Computed values

| Compound | Symmetry | Theory | Unit cell volume (8 atoms) [Å³] |
|---|---|---|---|
| RePt3 | I4/mmm | HSE06 | 118.1 |